With MACE-MPA-0 (machine-learned potential), we obtain for FeCo2Pt2Pd3 (space group P4/nmm) (2 + 2 superlattice) a Voigt–Reuss–Hill shear modulus of 79.41 GPa, a polycrystalline Young's modulus (Hill) of 210.1 GPa, a Poisson's ratio (Voigt–Reuss–Hill average) of 0.323, a polycrystalline longitudinal sound velocity of 4.837 km/s, a vt (polycrystal) of 2.473 km/s and a θD^el of 341.3 K. Calculations on AgW3O9F (space group Cc) with r2SCAN meta-GGA yield a 4d orbital population per Ag atom (occupied states) of 9.8, a silver 4d band centre (filled states only, valence band top at zero) of -1.14 eV, a 5d orbital population per W atom (occupied states) of 3.0, a tungsten 5d band centre (filled states only, valence band top at zero) of -5.45 eV, a 2p orbital population per O atom (occupied states) of 4.8 and an oxygen 2p band centre (filled states only, valence band top at zero) of -3.82 eV. Calculations on CdIn2SiN4 (space group I-42m) (at 15 GPa) with DFT-LDA yield a lowest Γ-point phonon frequency excluding acoustic modes (imaginary reported as negative) of 116.0 cm-1. With r²SCAN+U, we obtain for Mn31SbO32 (space group Cm) a volume of 11.2 Å3/atom. With r2SCAN meta-GGA, we obtain for the (110) surface of FeAl (space group P4/mmm) (remark: on (110), next to Fe) a DFT-r2SCAN reaction barrier for CH4 dissociation starting from the free molecule and clean surface of 1.253 eV and an ETS(CH4 dissociation, r²SCAN) of 1.25 eV. Calculations on Sn3Pb2Si3 (space group P3m1) (+0.5% biaxial strain in the (10-10) plane) with GGA-PBEsol yield a lowest Γ-point phonon frequency excluding acoustic modes (imaginary reported as negative) of 28.85 cm-1. With r2SCAN meta-GGA, we obtain for Fe3Co2Ni (space group P4/mmm) an E_f of -0.13 eV atom⁻¹. With r2SCAN meta-GGA, we obtain for TiPd2Al3 (space group P4/mmm) a bare conduction-electron plasma energy Ep of 4.45 eV, a lowest principal unscreened plasma frequency of 4.27 eV, a lowest plasmon energy of 17.76 eV, a −ε1/ε2 at 633 nm of 0.32, a solar absorptance of an opaque sample of 40 % and a visible light transmittance of a 10 nm film of 30 %. Calculations on HfO2(111) (baddeleyite type) covered by Ni(111) with r²SCAN+rVV10 (remark: this method failed a lab check: a work of adhesion's change between two substrates) yield an interface separation energy of 1.51 J/m2, a work of adhesion (lesser of the work of separation and twice the metal surface energy) of 1.51 J/m2 and a θc of 113 °. With r2SCAN meta-GGA, we obtain for SrNiZn2 (space group R-3m) a density of electronic states at εF of 0.51 per eV per atom. Calculations on BaPtIn2 (space group Cmcm) with r2SCAN meta-GGA yield an E_f of -0.78 eV atom⁻¹. Calculations on ScGa2 (space group Imma) with r2SCAN meta-GGA yield a mean Sc Bader volume of 12.3 Å3 and a mean Ga Bader volume of 20.4 Å3. With r²SCAN+rVV10, we obtain for Ra2CdSb2 (space group Ibam) a hull distance of 0.0 meV per atom, an energy of cohesion of 3.03 eV atom⁻¹, a mass density of 6.69 g/cc and a ΔEf with SOC of -0.976 eV atom⁻¹. With r²SCAN+rVV10, we obtain for Ta2MoSeS5 (space group Cm) a band center ε_3p − EF of occupied S states of -3.26 eV. With r2SCAN meta-GGA, we obtain for Cs2Zn3O4 (space group Ibam) (remark: without LO-TO splitting) a highest phonon wavenumber at q = 0 (without LO–TO splitting) of 535 cm-1. With r2SCAN meta-GGA, we obtain for antifluorite Na2S (space group Fm-3m) (remark: without LO-TO splitting) a highest phonon wavenumber at q = 0 (without LO–TO splitting) of 213 cm-1.